DFT results

* V₂MoCo₉ (P4/mmm, #123): r2SCAN+SOC spin-only magnetisation 0.41 T
* MnAlCr₄S₈ (F4̄3m, #216): r2SCAN+SOC spin-only magnetisation 0.36 T
* MgCrNi₆ (P4/mmm, #123): r2SCAN+SOC spin-only magnetisation 0.07 T
* Y₂Ni₂Pt₅Cu (P4/mbm, #127): r2SCAN+SOC spin-only magnetisation 0.10 T
* YHfCo₂ (P4/mmm, #123): r2SCAN+SOC spin-only magnetisation 0.23 T
* CrMnFe₂N (P4/mmm, #123): r2SCAN+SOC spin-only magnetisation 1.09 T
* Fe2AuAl (I4/mmm): r2SCAN+SOC spin-only magnetisation 1.14 T
* Ni₅Pd₅Pt₂ (C2/m, #12): r2SCAN+SOC spin-only magnetisation 0.50 T